Task: estimate the DFT (r2SCAN) result for K2Li4AsSb (Pmm2).
Answer: volume of the unit cell (8 atoms) 202.3 Å³

Task: estimate the PET-MAD-S 1.6 (machine-learned potential) result for antifluorite Li2Te.
Answer: conventional cell volume 274.0 Å³ and number of formula units Z 4

Q: What does r2SCAN+D3(BJ) give for PtSn2Se6 (R-3)?
A: The cell volume V (hexagonal axes) is 669.0 Å³ and the number of atoms in the cell is 27.

Q: What does r2SCAN+rVV10 give for Li3BiTe (I4/mmm)?
A: The cell volume V (Z = 4) is 474.4 Å³ and the volume per atom is 23.72 Å³.

Task: estimate the optB88-vdW result for PdSb2 (Pa-3).
Answer: unit cell volume (12 atoms) 285.0 Å³ and volume per atom 23.75 Å³

Q: What does r2SCAN+rVV10 give for AgAu2SI (P21)?
A: The unit cell volume is 254.5 Å³ and the number of formula units Z is 2.

Task: estimate the DFT (PBEsol) result for Na2Ta2Se3S (P3m1).
Answer: unit cell volume 153.7 Å³, number of formula units Z 1 and volume per atom 19.21 Å³

Q: What does r2SCAN+rVV10 give for Ge2SiO6 (Pmc21)?
A: The unit-cell volume is 188.6 Å³, the number of atoms in the cell is 18 and the volume per atom is 10.48 Å³.

Task: estimate the rVV10 result for As2OS2 (P4/nmm).
Answer: volume of the conventional unit cell 177.6 Å³ and number of formula units Z 2

Task: estimate the BEEF-vdW result for ZrNbCrC (P-6m2).
Answer: cell volume V 117.7 Å³ and number of atoms in the cell 8

Task: estimate the DFT (r2SCAN) result for YCo3O6 (C2/m).
Answer: volume of the conventional unit cell (20 atoms) 214.6 Å³

Task: estimate the PET-OMat-S (machine-learned potential) result for TiFeO3 (R3c).
Answer: volume of the conventional unit cell (hexagonal axes, Z = 6) 326.2 Å³